KNaMg2Si4O10F2 (space group C2/m) by phonons at Γ and the response to a field (r2SCAN) => static permittivity, as AMSET was given it 6.2, polar phonon's effective energy 46 meV